DFT results

La2Ni3As4 (space group P-4m2) / DFT (r2SCAN) / ΔE_f -0.96 eV atom⁻¹
YPdAs (space group P-6m2) / SCAN (remark: doubtful: it includes the strain energy of another functional's geometry) / ΔE_f -1.32 eV atom⁻¹